Within r2SCAN+rVV10, Ta3SiBi2 (C2/m) is found to have a density of 12.59 g/cm³, a signed distance to the hull of all other phases (positive above) of 226 meV atom⁻¹, an E_coh of 5.92 eV/atom and a N(E_F) of 0.46 per eV per atom.

Rb2K2OBr2 (I4/mmm) was studied in r2SCAN+rVV10, where its density equals 3.13 g/cm³, its signed distance to the hull of all other phases (positive above) equals -6 meV atom⁻¹ and its E_coh equals 2.99 eV/atom.

Within r2SCAN+rVV10, Nb2S5 (P21/m) is found to have a density of 4.08 g/cm³, a signed distance to the hull of all other phases (positive above) of 29 meV atom⁻¹, an E_coh of 5.18 eV/atom and a N(E_F) of 0.31 per eV per atom.

Ga5Ge3 (Pm) was studied in r2SCAN, where its density equals 5.64 g/cm³, its signed distance to the hull of all other phases (positive above) equals 38 meV atom⁻¹, its E_coh equals 3.19 eV/atom and its N(E_F) equals 0.18 per eV per atom.

Within r2SCAN+rVV10, amorphous W25O75 (at.%) (remark: a learned potential made the glass) is found to have a density of 5.28 g/cm³.

Within r2SCAN, orthorhombic distrontium germanide (Pnma) is found to have a density of 4.07 g/cm³, a signed distance to the hull of all other phases (positive above) of -59 meV atom⁻¹ and an E_coh of 3.14 eV/atom.

Ti3VB4 (Cm) was studied in r2SCAN, where its density equals 4.853 g/cm³, its avg. NN distance r_NN equals 2.058 Å, its unit cell dimension a equals 6.432 Å, its b-axis lattice constant equals 6.041 Å, its lattice parameter c equals 4.486 Å and its lattice parameter β (conventional cell) equals 111.0 °.

Within r2SCAN, LuSc3In2F14 (Imm2) is found to have a density of 4.494 g/cm³, an avg. NN distance r_NN of 2.155 Å, a unit cell dimension a of 6.649 Å, a b-axis lattice constant of 8.251 Å, a lattice parameter c of 10.85 Å and a mean separation ⟨d⟩ between scandium and its 7 closest neighbors of 2.092 Å.